First-principles data

Q: What does r²SCAN+rVV10 and r²SCAN give for C<sub>7</sub>H<sub>3</sub>N<sub>2</sub>NaO<sub>6</sub> [P3<sub>1</sub>21]?
A: The stiffness coefficient c<sub>11</sub> is 51.4 GPa, the stiffness coefficient c<sub>12</sub> is 18.9 GPa, the stiffness coefficient c<sub>13</sub> is 13.7 GPa, the stiffness coefficient c<sub>33</sub> is 31.3 GPa, the stiffness coefficient c<sub>44</sub> is 12.7 GPa and the stiffness coefficient c<sub>14</sub> is -5.1 GPa.

Task: estimate the r²SCAN result for SmPd2Ge2 [I4/mmm].
Answer: one-dimensional rms displacement of Sm atoms at 0 K 0.036 angstrom, one-dimensional rms displacement of Pd atoms at 0 K 0.041 angstrom and one-dimensional rms displacement of Ge atoms at 0 K 0.042 angstrom

Q: What does r²SCAN+rVV10 shifted to the HSE06 gap give for cesium gadolinium mercury selenide (CsGdHgSe<sub>3</sub>) [Cmcm]?
A: The calculated offset of the absorption onset above the band gap is 0.10 eV, the direct absorption onset at α = 10 μm⁻¹ is 3.23 eV, the direct contribution to the absorption coefficient at 589 nm is 0.00 per μm and the maximum theoretical PV efficiency for a 0.5-micrometer-thick absorber (direct absorption only) is 13.5 %.

Task: estimate the r²SCAN result for rubidium beryllium antimonide (RbBeSb) [P-6m2].
Answer: frequency of the lowest Γ-point optical mode (negative values denote imaginary frequencies) 70.72 1/cm and c-axis κ<sub>lat</sub> at 300 K 2.447 W/mK

Task: estimate the r²SCAN result for the a-Pr<sub>0.8</sub>Zr<sub>0.2</sub>O<sub>1.6</sub>/4H-SiC interface (remark: a learned potential made the glass).
Answer: volumetric mass density of the gate dielectric 6.267 g/cm³ and high-frequency dielectric constant of the insulator 4.263

Task: estimate the r²SCAN result for CaAg<sub>2</sub>(CO<sub>3</sub>)<sub>2</sub> [R-3].
Answer: energy above the convex hull 27 meV/atom, E<sub>coh</sub> 5.19 eV/atom and density 4.54 g/cm³

Task: estimate the LDA result for In<sub>3</sub>SbSe<sub>2</sub> [Immm] (at 0.5 GPa).
Answer: frequency of the lowest Γ-point optical mode (negative values denote imaginary frequencies) 46.99 1/cm

Task: estimate the r²SCAN result for hafnium zirconium oxide (HfZrO) [P-31m].
Answer: formation enthalpy -1.94 eV/atom

Q: What does r²SCAN give for the (10-10) facet of intermetallic Ba<sub>2</sub>Mg<sub>12</sub>Sn<sub>7</sub> [P-3] (Mg termination above Sn and Ba, from the bulk band edges)?
A: The surface ionization potential is 3.04 eV.

Q: What does r²SCAN give for Pa<sub>2</sub>O<sub>4</sub>F [R-3m]?
A: The transport spin polarisation is 100 %.

Task: estimate the r²SCAN result for titanium copper germanide (TiCuGe) [Pnma].
Answer: main component V<sub>zz</sub> of the EFG tensor at Ti -1.84 ×10²¹ V/m², Ti-site field-gradient asymmetry parameter 0.52, magnitude of e²qQ/h at the Ti site 11.0 MHz, highest nuclear quadrupole resonance frequency of titanium 2.29 MHz, main component V<sub>zz</sub> of the EFG tensor at Cu 0.85 ×10²¹ V/m² and Cu-site field-gradient asymmetry parameter 0.77

Q: What does r²SCAN+rVV10 give for cubic TiN(100) on top of WC-type ZrTe(10-10)?
A: The separation work is 0.696 J m-2, the closest atomic contact across the interface is 3.13 angstrom and the work function of the film minus that of the substrate is -1.75 eV.